Calculated properties

Ag(001)–Ta₂O₅(100) (B-type pentoxide structure) interface / r2SCAN+rVV10 with HSE06 band edges / n-type Schottky barrier 0.42 eV
Tm₂O₃ deposited on 3C-SiC / r2SCAN with hybrid band edges (remark: a learned potential made the glass; this method failed its lab check; 4f levels left out) / CBO (Tm₂O₃ relative to 3C-SiC) 2.853 eV